junction between gallium antimonide and In0.9375Al0.0625As0.9375Sb0.0625, coherently strained to (001)-oriented GaSb by HSE06 + spin-orbit coupling -> band offset CBM(In0.9375Al0.0625As0.9375Sb0.0625) − CBM(GaSb) -0.800 eV, band offset VBM(GaSb) − VBM(In0.9375Al0.0625As0.9375Sb0.0625) 0.509 eV, calculated band gap Eg of GaSb 0.589 eV, calculated band gap Eg of In0.9375Al0.0625As0.9375Sb0.0625 0.298 eV